Simulation summary

According to r2SCAN meta-GGA, a dilute Si solute in AlTi4N3 in P63/mmc (remark: it replaces Al) has an enthalpy of solution at saturation of 0.26 eV and a solute relaxation volume of -3.0 Å³ per solute atom.
According to r2SCAN meta-GGA, a dilute As impurity in C40 VSi2 in No. 181 (remark: it replaces Si) has an enthalpy of solution at saturation of 0.68 eV and a solute relaxation volume of 2.7 Å³ per solute atom.
According to r2SCAN meta-GGA, dilute Sr replacing Mn (Sr_Mn) in CrB-type MnB has an enthalpy of solution at saturation of 7.95 eV and a solute relaxation volume of 16.9 Å³ per solute atom.
According to r2SCAN meta-GGA, a dilute Se impurity in α-Ta5Si3 in No. 140 (remark: it replaces Si) has an enthalpy of solution at saturation of 1.95 eV and a solute relaxation volume of 1.4 Å³ per solute atom.
At the r2SCAN meta-GGA level, a dilute Co impurity in hexagonal Hf3Al3C5 in No. 194 (remark: it replaces Al) shows an enthalpy of solution at saturation of 1.88 eV, a solute relaxation volume of -1.3 Å³ per solute atom and a solute magnetic moment of 1.8 μB.
At the r2SCAN meta-GGA level, a dilute Mn impurity in tetragonal NbP in No. 109 (remark: it replaces Nb) shows an enthalpy of solution at saturation of 1.12 eV, a solute relaxation volume of -1.9 Å³ per solute atom and a solute magnetic moment of 3.3 μB.
At the r2SCAN meta-GGA level, a dilute Mn impurity in tetragonal Mo5Si3 (remark: it replaces Mo) shows an enthalpy of solution at saturation of 0.16 eV, a solute relaxation volume of -2.9 Å³ per solute atom and a solute magnetic moment of 2.8 μB.
At the r2SCAN meta-GGA level, a dilute As impurity in orthorhombic YbPdIn2 in No. 63 (remark: it replaces In) shows an enthalpy of solution at saturation of 1.40 eV and a solute relaxation volume of -6.4 Å³ per solute atom.